Computed values

crystal & space group & system & functional & formation energy [eV atom⁻¹] \\
\hline
Ba2NI & #166 & - & PBE & -1.04 \\
Na3AsSe3 & #198 & - & r2SCAN+rVV10 & -0.95 \\
BaMg2Ge2 & #129 & - & r2SCAN & -0.52 \\
ThRu3B2 & #191 & without spin polarization & r2SCAN & -0.55 \\
Ta2WN3 & #189 & - & PBEsol & -1.02 \\
SiH3Br & #36 & - & PBE+D3 & -0.20 \\
Fr4Sn2S5 & Cm & - & r2SCAN & -1.07 \\
MoVC2 & #164 & - & PBEsol & -0.14 \\
TbBiTe3 & #166 & - & r2SCAN+rVV10 & -0.94 \\
PdBe3B2 & #44 & - & r2SCAN & 0.08 \\
TaOs2 & #139 & - & PBE & -0.10 \\
Ac2ScAlO6 & Fm-3m & - & r2SCAN+rVV10 & -3.78 \\
BaBiO2I & #12 & - & r2SCAN+rVV10 & -2.05 \\
ScBN2 & #166 & - & SevenNet-0 (machine-learned potential) & -0.38 \\
KLiSe3 & Cmc21 & - & PBE & -0.73 \\
TlLaSe2 & #194 & - & HSEsol & -1.54 \\
Ti2AgN & #194 & - & r2SCAN & -1.02 \\
AgMgInI6 & #146 & - & optB86b-vdW & -0.62 \\
olivine-type Ca2SiSe4 & - & - & r2SCAN+rVV10 & -1.54 \\
Y2(CN2)3 & C2/m & - & rev-vdW-DF2 & -0.89 \\
Na2B2O5 & #5 & - & r2SCAN+rVV10 & -2.10 \\
YMg3As3 & R3m & - & r2SCAN+rVV10 & -1.02 \\
PdCd & P4/mmm & - & BEEF-vdW & -0.43 \\
Rb(AsF3)(BF4) & #2 & - & r2SCAN & -2.85 \\